Computed values

compound & symmetry & case & measured & method & remark & magnetic moment [μB/atom] \\
\hline
Ir3 Mn1 & Cmcm & - & - & HSE06 & - & 0.00 \\
Ag1 Te2 Y1 & P$\bar{4}$2$_1$m & - & - & r2SCAN+rVV10 & - & 0.00 \\
YZrCu3 & Cmcm & - & - & r²SCAN & - & 0.07 \\
open-framework Si (Si24) & Cmcm & - & - & r²SCAN & - & 0.00 \\
Na2 Nd1 O15 P5 & Cc & - & - & r²SCAN & 4f moments left out & 0.00 \\
Cd3 Fe2 Y4 & P2/m & same cell size and shape as Mg$_3$Y$_4$Fe$_2$ & - & LDA & - & 0.30 \\
MnS2 & P-3m1 & sheet, 2 layers & - & r2SCAN+rVV10 & - & 1.00 \\
Eu1 Os4 Sb12 & Im$\bar{3}$ & - & saturation moment per atom 0.353 μB (filled skutterudite, single crystal, printed per Eu) & r2SCAN0 & in its own antiferromagnetic order & 0.00 \\